Simulation summary

Formula	Space group	Functional	Result
Gd4 Mg1 Ru1	F-43m, No. 216	PBE+U	cell volume 2696 Å³; number of formula units Z 16
Lu2 Sc1 Tl9	P-3m1, No. 164	PET-MAD-S 1.6 (machine-learned potential)	unit cell volume 304.0 Å³; number of formula units Z 1
Cu3 Pd4	R3, No. 146	GGA-PBEsol	unit cell volume (hexagonal axes) 279.3 Å³; number of formula units Z 3; volume per atom 13.30 Å³
C3 In3 Mo4 Sc2	C2/c, No. 15	r²SCAN	unit cell volume 744.5 Å³; number of formula units Z 4